Simulation summary

Task: estimate the r²SCAN+rVV10 result for Bi$_{2}$TeSeCl$_{2}$ in P3m1.
Answer: VBM-referenced center of mass of the occupied Te 5p partial DOS -1.58 eV, 4p orbital population per Se atom (occupied states) 4.4, VBM-referenced center of mass of the occupied Se 4p partial DOS -2.02 eV, 3p orbital population per Cl atom (occupied states) 5.5 and VBM-referenced center of mass of the occupied Cl 3p partial DOS -2.82 eV

Q: What does r²SCAN+U give for KNaPu$_{2}$Br$_{8}$ in P2/m?
A: The VBM-referenced center of mass of the occupied Br 4p partial DOS is -1.78 eV.

Q: What does r²SCAN+rVV10 give for CdInIBr4 in #12?
A: The VBM-referenced center of mass of the occupied I 5p partial DOS is -1.25 eV, the 4p orbital population per Br atom (occupied states) is 5.4 and the VBM-referenced center of mass of the occupied Br 4p partial DOS is -1.70 eV.

Task: estimate the r2SCAN meta-GGA result for wurtz-stannite Ag$_{2}$ZnSiS$_{4}$.
Answer: VBM-referenced center of mass of the occupied S 3p partial DOS -3.36 eV